r²SCAN run on Li2VO2 in P-3m1, no. 164 finished: modulus of rigidity = 85 GPa, Young's modulus = 207 GPa
r²SCAN run on NaCl-type zirconium monosulfide finished: modulus of rigidity = 56 GPa, Young's modulus = 148 GPa
r²SCAN run on CeHfNi8B2 in P6/mmm, no. 191 finished: modulus of rigidity = 83 GPa, Young's modulus = 218 GPa
r²SCAN run on Sr2InTaO6 in C2/m, no. 12 finished: modulus of rigidity = 71.9 GPa, Young's modulus = 188 GPa
GGA-PBE run on HfPdGa in P-62c finished: modulus of rigidity = 65 GPa, Young's modulus = 169 GPa
r²SCAN run on MnGa2 in P4/mmm finished: modulus of rigidity = 45.5 GPa, Young's modulus = 114 GPa
GGA-PBE run on DyNi4B4 in P42/nmc, no. 137 finished: modulus of rigidity = 65 GPa, Young's modulus = 177 GPa
r2SCAN+rVV10 run on Rb2PbSnPo4 in I-42m, no. 121 finished: modulus of rigidity = 7.7 GPa, Young's modulus = 20.2 GPa
r2SCAN+rVV10 run on C20Sb3O2F5 in P1, no. 1 finished: modulus of rigidity = 61 GPa, Young's modulus = 148 GPa
r²SCAN run on Nb4AuCd in Cmmm finished: modulus of rigidity = 58 GPa, Young's modulus = 156 GPa
r2SCAN+rVV10 run on BaUOsO7 in Cmcm, no. 63 finished: modulus of rigidity = 48 GPa, Young's modulus = 117 GPa
GGA-PBE run on Hf3Te2 in I4/mmm, no. 139 finished: modulus of rigidity = 22 GPa, Young's modulus = 54 GPa
r2SCAN+rVV10 run on RbI2Br in P213, no. 198 finished: modulus of rigidity = 4 GPa, Young's modulus = 10 GPa
r²SCAN run on Al2Si2O7 in P-31m finished: modulus of rigidity = 93 GPa, Young's modulus = 238 GPa
r²SCAN run on lithium octasulfide in C2, no. 5 finished: modulus of rigidity = 4.7 GPa, Young's modulus = 12 GPa
r²SCAN run on calcium magnesium carbonate in R-3c, no. 167 finished: modulus of rigidity = 39 GPa, Young's modulus = 103 GPa [experiment: CaMg(CO3)2 (dolomite, R-3): shear modulus 45 GPa (isotropic polycrystalline average), Young's modulus 116.6 GPa]
r²SCAN run on ZrCoP in Pnma, no. 62 finished: modulus of rigidity = 123.6 GPa, Young's modulus = 309 GPa
r²SCAN run on CsAgPtTe2 in P2/m finished: modulus of rigidity = 12 GPa, Young's modulus = 31 GPa
r²SCAN run on Li2Ni3CuGe2 in P-4m2, no. 115 finished: modulus of rigidity = 49 GPa, Young's modulus = 132 GPa
r²SCAN run on ScB2C in Pbam, no. 55 finished: modulus of rigidity = 163.3 GPa, Young's modulus = 385 GPa
r2SCAN+rVV10 run on CsVBr3 in Pm-3m, no. 221 finished: modulus of rigidity = 22.1 GPa, Young's modulus = 54 GPa
r²SCAN run on wurtzite LiF in P63mc finished: modulus of rigidity = 21.6 GPa, Young's modulus = 57.8 GPa [experiment: LiF (cubic, Fm-3m): shear modulus 48 GPa (polycrystal, 293 K, isotropic average from single-crystal data), Young's modulus 116 GPa (polycrystal, 293 K, isotropic average from single-crystal data)]
r²SCAN run on YbOsIrB2 in Fdd2, no. 43, no spin finished: modulus of rigidity = 58 GPa, Young's modulus = 159 GPa
r²SCAN run on Eu2Ga3Ge in P6/mmm, no. 191 finished: modulus of rigidity = 46.2 GPa, Young's modulus = 109 GPa